When InWO4 (C2/m) is calculated with HSE06, the computed smallest direct gap is 2.10 eV, the density is 8.45 g cm⁻³ and the decomposition energy (negative if stable) is 57 meV atom⁻¹.